Calculations on Sc6C3S2 [C2/m] with r2SCAN meta-GGA (remark: metallic, and in good metals electrons carry most of the heat) yield a bulk over shear modulus of 1.37, a longitudinal sound speed of 7.95 km/s, a transverse sound speed of 4.84 km/s, a mean sound speed of 5.34 km/s, a Debye temperature of 628 K and a minimum lattice thermal conductivity of 1.5 W/(m K).